| Crystal | Symmetry | Case | Functional | Result | experiment |
|---|---|---|---|---|---|
| SrMn2O6 | P-31m | - | r²SCAN+U | EFG Vzz (Sr) -4.42 ×10²¹ V/m²; quadrupole asymmetry parameter for strontium 0.00; magnitude of the Sr quadrupole coupling constant 32.6 MHz; highest nuclear quadrupole resonance frequency of strontium 5.43 MHz; EFG Vzz (Mn) -2.76 ×10²¹ V/m²; quadrupole asymmetry parameter for manganese 0.00 | - |
| Rb2LiPbI5 | Cmc2_1 | - | r²SCAN+rVV10 | formation energy per atom -1.3 eV atom⁻¹ | - |
| MgF2 | I41/amd | at 300 K | r2SCAN | lattice contribution to the thermal conductivity parallel to a 19 W/(m K); LTC along the b-axis 19 W/(m K); lattice thermal conductivity along the c axis 9.9 W/(m K) | MgF2 (P42/mnm): thermal conductivity = 21 W/(m K) (single crystal, in the basal plane); MgF2 (rutile, P42/mnm): thermal conductivity = 21 W/(m K) (single crystal, along c, 300 K) |
| MgNi | Pm-3m | - | r2SCAN | 450 nm reflectance 41 %; 550 nm reflectance 52 %; 633 nm reflectance 63 %; 650 nm reflectance 65 % | - |
| Sr2LaAu3 | Cmmm | - | r2SCAN | electronic density of states N(EF) with SO coupling 0.66 per eV per atom | - |
| Rb2U2O7(001) | P2_1/c | outermost layer half a layer of O, subsurface O and O, from the bulk band edges | HSE06 | conduction band minimum below the vacuum level 2.4 eV | - |
| CaPtF6 | C2/m | - | r2SCAN | electron effective mass along the b axis 2.6 m_e; effective mass mn* for electrons 2° away from the c axis 3.0 m_e; me* at 2° from the (100) plane normal 7.7 m_e | - |
| LaAu10Bi | Pmmm | - | r2SCAN | 400–700 nm absorption cross section per volume of a sphere in water in the small-particle limit 19 μm²/μm³; 700–1350 nm absorption cross section per volume of a sphere in water in the small-particle limit 4.6 μm²/μm³ | - |
| C15H12ClN3O5 | P21 | - | r²SCAN+rVV10 | minimum H–N interatomic distance 1.01 Å; minimum C–H interatomic distance 1.08 Å; minimum C–O interatomic distance 1.22 Å; minimum O–N interatomic distance 1.23 Å; minimum C–N interatomic distance 1.34 Å; minimum C–C interatomic distance 1.37 Å | - |
| LuAu2ScSe2S2 | Pmc2_1 | - | r²SCANh | computed E_gap 2.4 eV | - |
| La2RhPd3Ga4 | P-4m2 | - | r2SCAN | EFG Vzz (La) 2.07 ×10²¹ V/m²; quadrupole asymmetry parameter for lanthanum 0.27; magnitude of the La quadrupole coupling constant 10.3 MHz; highest nuclear quadrupole resonance frequency of lanthanum 2.20 MHz; EFG Vzz (Rh) 2.32 ×10²¹ V/m²; quadrupole asymmetry parameter for rhodium 0.00 | - |
| BaMgTl | P4/nmm | - | r2SCAN | volume 34 A^3/atom | - |
| RbBeBr3 | C2/m | - | r²SCAN+rVV10 | magnitude of the Be quadrupole coupling constant 0.256 MHz; highest nuclear quadrupole resonance frequency of beryllium 0.143 MHz | - |
| Re2N | P6_3/mmc | - | the Boltzmann equation for a metal (on r²SCAN's electron-phonon coupling, with PBEsol's spin-orbit correction) | r2SCAN electron mean free path at 300 K, including any spin-orbit correction 5.3 nm; ρph(300 K) from r2SCAN with any SOC correction 24.39 μΩ cm; r2SCAN square-wire resistivity ρ (w = 8 nm, T = 300 K, any SOC correction included) 34.1 μΩ cm; Drude scattering time τ at 300 K 7.32 fs; ratio of worst-direction to best-direction resistivity in r2SCAN, after any SOC correction 1.14; r2SCAN electron-phonon resistivity at 300 K in the lowest-resistivity direction, including any SOC correction 23.40 μΩ cm | - |
| CaAs2O6 | P-31m | at 600 K | r2SCAN | lattice thermal conductivity 8.0 W/(m K); lattice thermal conductivity without isotope scattering 8.0 W/(m K); lattice thermal conductivity at a crystallite size of 100 nm 6.4 W/(m K); lattice contribution to the thermal diffusivity 2.5 mm²/s; CV/V 3.24 MJ/(m³ K); heat-capacity-weighted anharmonic phonon linewidth as a percentage of frequency 1.9 | - |
| Al7PAs2Sb4 | R3m | at 6 GPa | r²SCAN+D4 | computed direct gap Eg,dir 0.959 eV | - |
| SrIn2As2 | P63/mmc | at 300 K | r²SCAN+rVV10 | lattice contribution to the thermal conductivity parallel to a 5.9 W/(m K); LTC along the b-axis 5.9 W/(m K); lattice thermal conductivity along the c axis 4.3 W/(m K) | - |
| MoTe3O9 | P31c | - | r2SCAN | high-frequency dielectric constant ε∞ (r2SCAN) 5.16 | - |
| Rh8Pt | I4/mmm | - | r2SCAN | 450 nm reflectance 77 %; 550 nm reflectance 82 %; 633 nm reflectance 82 %; 650 nm reflectance 82 % | - |
| antifluorite Rb2Te | Fm-3m | - | r²SCAN+rVV10 | minimum Rb–Te interatomic distance 3.67 Å | - |
| Mg5Ag4Zn2 | P-1 | - | r2SCAN | bare plasma frequency ωpl 6.95 eV; rms band velocity at the Fermi level 11.3 ×10⁵ m/s; bulk resistivity × electron mean free path 12.2 ×10⁻¹⁶ Ω m²; smallest intraband plasma frequency 6.35 eV; maximum Drude plasma frequency 7.24 eV; ρλ product along the best axis 11.0 ×10⁻¹⁶ Ω m² | - |
| hexagonal Fe3Sn | - | - | r2SCAN | unsigned on-site spin magnetic moment (Fe, w/ SOC) 2.78 Bohr magnetons; net spin magnetic moment including spin–orbit interaction 8.02 μB per formula unit | - |
| Ba3Si6O12N2 | P-3 | - | r2SCAN | clamped-ion dielectric permittivity ε(∞) 2.97; lattice contribution to the static dielectric constant 6.84; refractive index 1.72; n_max − n_min 0.001; R (below Eg) 0.070; αel 30.0 Å³ per formula unit | - |
| KNaOsBr6 | P-31c | - | r²SCAN+rVV10 | volume 32 A^3/atom | - |
| TaHfWMo | P4mm | - | PBEsol | volume 17 A^3/atom | - |
| Ca5Ti2N6 | C2/c | - | HSE06 | computed min. direct gap 2.81 eV; mass density 3.04 g/cm3; formation energy with respect to competing phases 65 meV atom⁻¹ | - |
| LiEu2RuO6 | P21/c | - | r2SCAN | magnitude of the Ru quadrupole coupling constant 24.4 MHz; highest nuclear quadrupole resonance frequency of ruthenium 6.61 MHz | - |
| C13H12N2O4S2 | P-1 | - | HSE06 | computed min. direct gap 2.94 eV; computed energy gap including spin-orbit interaction 2.88 eV | - |
| vulcanite CuTe | Pmmn | - | r²SCAN+rVV10 | stiffness coefficient c11 44.3 GPa; stiffness coefficient c12 31.6 GPa; stiffness coefficient c13 14.2 GPa; stiffness coefficient c22 92.6 GPa; stiffness coefficient c23 19.5 GPa; stiffness coefficient c33 31.5 GPa | - |
| Li4Ge3SiO10 | P1 | - | r2SCAN | computed E_gap 4.6 eV | - |
| KAgCeF6 | P-3 | - | r2SCAN | volume 15 A^3/atom | - |
| Co2Pd5Cu | I4/mmm | - | MACE-MPA-0 (machine-learned potential) | elastic stiffness coefficient c44 99.06 GPa; isotropic Poisson ratio (VRH) 0.314; longitudinal wave speed cL in a polycrystal 4.812 km/s; S-wave velocity of the polycrystalline material 2.505 km/s; θD from the mean sound velocity 344.6 K | - |